DFT results

compound & space group & method & absorption cross section per unit volume of a small sphere in water from 400 to 700 nm [μm²/μm³] & absorption cross section per unit volume of a small sphere in water from 700 to 1350 nm [μm²/μm³] \\
\hline
Hf4Cu2AsP & Pm & r2SCAN & 13 & 7.8 \\